DFT results

Within r²SCAN, AlInLa6 (space group P4/mmm) is found to have an intensity reflection coefficient at 450 nm of 65 %, an intensity reflection coefficient at 550 nm of 68 %, an intensity reflection coefficient at 633 nm of 69 % and an intensity reflection coefficient at 650 nm of 68 %.